Within r2SCAN+U, Fe5W(PO4)6 in P1 is found to have a C11 of 188 GPa, a C12 of 118 GPa, a C13 of 114 GPa, a C22 of 204 GPa, a C23 of 107 GPa and a C33 of 218 GPa.
Within r2SCAN, Ti₈RhPd₃ in No. 123 is found to have a C11 of 245 GPa, a C12 of 108 GPa, a C13 of 129 GPa, a C33 of 190 GPa, a C44 of 89.6 GPa and a C66 of 72.4 GPa.
Within r2SCAN, Cu₂ZnGeSe₂S₂ in No. 42 is found to have a C11 of 123 GPa, a C12 of 35.6 GPa, a C13 of 61.0 GPa, a C22 of 136 GPa, a C23 of 60.8 GPa and a C33 of 103 GPa.
Mn2AgZn9 in P4/mmm was studied in r2SCAN, where its C11 equals 140 GPa, its C12 equals 65.8 GPa, its C13 equals 83.6 GPa, its C33 equals 127 GPa, its C44 equals 64.6 GPa and its C66 equals 60.3 GPa.
Within r2SCAN, Rb₂SrCeO₄ in No. 10 is found to have a C46 of 1.4 GPa.
Within r2SCAN, BaZn(SeO₄)₂ in No. 148 is found to have a C11 of 112 GPa, a C12 of 39.3 GPa, a C13 of 36.2 GPa, a C33 of 61.6 GPa, a C44 of 32.2 GPa and a C14 of 10.3 GPa.
ScRhSb₂ in No. 164 was studied in r2SCAN, where its C11 equals 156 GPa, its C12 equals 78.0 GPa, its C13 equals 79.5 GPa, its C33 equals 146 GPa, its C44 equals 71.1 GPa and its C14 equals -2.0 GPa.
Within r2SCAN+rVV10, C₁₃H₁₀N₄S in No. 15 is found to have a C44 of 6.8 GPa, a C55 of 3.8 GPa, a C66 of 8.7 GPa, a C15 of 1.9 GPa, a C25 of 1.6 GPa and a C35 of 1.4 GPa.
Within r2SCAN, Y₃GeN in No. 63 is found to have a C11 of 141 GPa, a C12 of 65.0 GPa, a C13 of 71.6 GPa, a C22 of 145 GPa, a C23 of 56.2 GPa and a C33 of 180 GPa.
WMo₃Te₂S₆ in No. 187 was studied in r2SCAN+rVV10, where its C11 equals 204 GPa, its C12 equals 61.7 GPa, its C13 equals 11.0 GPa, its C33 equals 49.6 GPa and its C44 equals 15.3 GPa.
Ni₅P₆TeO₂₄ in No. 146 was studied in r2SCAN+U, where its C11 equals 194 GPa, its C12 equals 79.7 GPa, its C13 equals 75.7 GPa, its C33 equals 191 GPa, its C44 equals 49.3 GPa and its C14 equals 1.9 GPa.
Within r2SCAN, Mg₂Sc₃TiS₈ in No. 166 is found to have a C11 of 123 GPa, a C12 of 61.9 GPa, a C13 of 49.4 GPa, a C33 of 127 GPa, a C44 of 25.6 GPa and a C14 of 10.1 GPa.
Within r2SCAN, La₃AgIn₁₂ in No. 123 is found to have a C11 of 77.8 GPa, a C12 of 43.4 GPa, a C13 of 42.4 GPa, a C33 of 70.3 GPa, a C44 of 29.8 GPa and a C66 of 28.0 GPa.